Computed values

Compound	Symmetry	Case	Functional	Result
LaSbF8	P21/m	electrons	r2SCAN+SOC	Seebeck coefficient (1e+18 cm⁻³ doping, 900 K) -641 μV/K; Seebeck coefficient (1e+19 cm⁻³ doping, 900 K) -443 μV/K; Seebeck coefficient (1e+20 cm⁻³ doping, 900 K) -250 μV/K; Seebeck coefficient (1e+21 cm⁻³ doping, 900 K) -81 μV/K
AgAlGeTe4	I-4, No. 82	neutral Te monovacancy (V_Te)	r²SCAN	M_tot(with vacancy) − M_tot(pristine) 0.00 μ_B
PtC8H12S4	P-1, No. 2	-	r2SCAN+rVV10	distance to the convex hull 89 meV/atom; energy of cohesion 4.44 eV atom⁻¹; crystal density 2.57 g/cm3; spin-orbit-corrected formation energy per atom -0.118 eV atom⁻¹
intermetallic Mn3Pd3Pt2	Cmmm, No. 65	-	r²SCAN	formation energy per atom -0.55 eV atom⁻¹
K3Pu3TeS8	R-3m, No. 166	-	r2SCAN+rVV10	net magnetic moment μ 1.00 μ_B/atom
Ga7P3AsSb3	R3m, No. 160	-	GGA-PBEsol	C44 33.82 GPa; VRH Poisson's ratio 0.258; empirical Vickers hardness estimate 5.564 GPa; polycrystalline longitudinal elastic wave velocity v_l 4.730 km/s; transverse elastic wave velocity in the polycrystal 2.700 km/s; elastic Debye temperature θ_D 309.9 K
C28H22Br4O4	P-1	-	r2SCAN+rVV10	H–O nearest-neighbor distance 1.00 Å; C–H nearest-neighbor distance 1.08 Å; C–O nearest-neighbor distance 1.25 Å; C–C nearest-neighbor distance 1.36 Å; C–Br nearest-neighbor distance 1.89 Å
ordered Sn0.375Si0.125Ge0.5	Pmm2, No. 25	-	GGA-PBEsol	lowest q = 0 optical phonon frequency ν_opt (minus sign if imaginary) 37.49 cm⁻¹